Computed values

1. Sr₄Hf₃O₁₀ [I4/mmm, tetragonal], (110)-plane biaxial strain: +1%, cell clamped out of plane: MACE-MPA-0 (machine-learned potential) strain energy per atom 3.020 meV atom⁻¹, half-trace of the in-plane stress tensor (compression negative) 3.208 GPa
2. SrSn₂Te₄ [Cmcm, orthorhombic]: r²SCAN+rVV10 mean Sr Bader volume 20.3 Å3, mean Sn Bader volume 25.0 Å3, mean Te Bader volume 40.9 Å3